Sn2SSe3 (space group C2/m, monoclinic), ordered, space group C2/m, 39% unlike pairs by rVV10 → E − E(Cm order, 50% unlike pairs) -0.529 meV/atom